Calculations on As2Rh2Sr (#14) with DFT-PBEsol yield a cell volume (20 atoms) of 389.4 Å³ and a volume per atom of 19.47 Å³.

With PW91, we obtain for wurtzite copper(I) chloride (#186) a cell volume of 79.64 Å³ and a number of atoms in the cell of 4.

With PET-OMat-S (machine-learned potential), we obtain for Hf3N5Ti2 (#166) a cell volume (hexagonal axes, 30 atoms) of 327.3 Å³.

With DFT-PBEsol, we obtain for CdIn4O8Zn (#216) a cell volume of 744.5 Å³ and a number of formula units Z of 4.

Calculations on TaAs (Fm-3m) with DFT-PBEsol yield a cell volume (Z = 4) of 141.5 Å³.

Calculations on Al2CSr4 (#141) with DFT-PBEsol yield a cell volume (28 atoms) of 839.8 Å³ and a volume per atom of 29.99 Å³.

Calculations on AsSbSc2 (#194) with AM05 yield a cell volume of 177.4 Å³ and a number of formula units Z of 2.

With EAM (force field), we obtain for CoFe2Ni2Pd3 (#47) a cell volume of 102.3 Å³ and a number of formula units Z of 1.